Calculated properties

CaAs2O6 (space group P-31m) / r²SCAN+rVV10 / G-modulus 75 GPa / modulus of elasticity in tension 190 GPa